When monoclinic C7H5Cl2NO [Cc] is calculated with HSE06, the calculated least direct gap is 4.79 eV and the calculated band gap with spin-orbit coupling is 4.63 eV.
When Ho(OH)3 [P63/m] is calculated with HSE06 (remark: 4f levels left out), the calculated least direct gap is 5.52 eV.